Y2CuSn6 (Cmmm) by r2SCAN => L* 83, a* value 1, b* 1, CIE 1976 a,b chroma 2
manganese zinc indium carbide (Mn₄ZnInC₂) (P6̄m2, no. 187) by r2SCAN => L* 77, a* value -2, b* 3, CIE 1976 a,b chroma 3
Sc-Cu-Ga compound Sc₃Cu₂Ga₉ (Immm, no. 71) by r2SCAN => L* 82, a* value 1, b* 3, CIE 1976 a,b chroma 3
yttrium trialuminide (P6₃/mmc, no. 194) by r2SCAN => L* 82, a* value 0.00, b* -1, CIE 1976 a,b chroma 1
Ni-Cu-Zn compound Ni₂Cu₇Zn₃ (I4/mmm, no. 139) by r2SCAN => L* 85, a* value 0.00, b* 6, CIE 1976 a,b chroma 6
indium molybdenum selenide (In₂Mo₁₅Se₁₉) (R3̄c, no. 167) by r2SCAN => L* 70, a* value -1, b* 0.00, CIE 1976 a,b chroma 1
Ba-Pd-Zn-In compound Ba₂Pd₆ZnIn (R3̄, no. 148) by r2SCAN => L* 75, a* value 1, b* 0.00, CIE 1976 a,b chroma 1
calcium palladium gold arsenide (Ca₂Pd₄AuAs₃) (P4̄m2, no. 115) by r2SCAN => L* 76, a* value 1, b* 9, CIE 1976 a,b chroma 9
Ti4FeIr5 (P4/mmm) by r2SCAN => L* 76, a* value -1, b* -4, CIE 1976 a,b chroma 4
Ti-Co-Pd-Sn compound TiCoPdSn (I4̄m2, no. 119) by r2SCAN => L* 75, a* value 2, b* -1, CIE 1976 a,b chroma 2
La2PdAu3Zn4 (P-4m2) by r2SCAN => L* 81, a* value 0.00, b* 1, CIE 1976 a,b chroma 1
Ti-Nb-Pt compound Ti₃NbPt₁₂ (P4/mmm, no. 123) by r2SCAN => L* 82, a* value 4, b* -4, CIE 1976 a,b chroma 6
Ca-Ga-Al compound Ca₄Ga₂Al (R3̄m, no. 166) by r2SCAN => L* 81, a* value -2, b* 1, CIE 1976 a,b chroma 3
NbPt2 (Immm) by r2SCAN => L* 78, a* value 2, b* -1, CIE 1976 a,b chroma 2
calcium manganese nickel arsenide (CaMnNiAs₂) (I4̄m2, no. 119) by r2SCAN => L* 68, a* value 6, b* -2, CIE 1976 a,b chroma 6
scandium palladium phosphide (Sc₃Pd₄P₄) (Immm, no. 71) by r2SCAN => L* 74, a* value 1, b* 1, CIE 1976 a,b chroma 2
Sc-Pd-Ag-Au compound ScPdAgAu (I4̄m2, no. 119) by r2SCAN => L* 75, a* value 1, b* -3, CIE 1976 a,b chroma 3
Co-Ir-Zn-Al compound CoIrZnAl (F4̄3m, no. 216) by r2SCAN => L* 83, a* value -1, b* 10, CIE 1976 a,b chroma 10
La-Pd-Pt-Sn compound La₂Pd₃PtSn₂ (P3m1, no. 156) by r2SCAN => L* 65, a* value 5, b* -4, CIE 1976 a,b chroma 7
Pd-Cu-Au compound Pd₃Cu₁₂Au (P4/mmm, no. 123) by r2SCAN => L* 84, a* value 2, b* 7, CIE 1976 a,b chroma 7
Ba-Sr-Pd compound BaSr₂Pd (Cmcm, no. 63) by r2SCAN+rVV10 => L* 78, a* value 0.00, b* 8, CIE 1976 a,b chroma 8
La3Ru2Sn2 (Immm) by r2SCAN => L* 73, a* value 2, b* -3, CIE 1976 a,b chroma 4
Ca-Ni-Cu compound CaNiCu (Cm, no. 8) by r2SCAN => L* 78, a* value 1, b* 1, CIE 1976 a,b chroma 2
Ca-Mg-Au-Al compound CaMgAuAl (Amm2, no. 38) by r2SCAN => L* 79, a* value 0.00, b* -3, CIE 1976 a,b chroma 3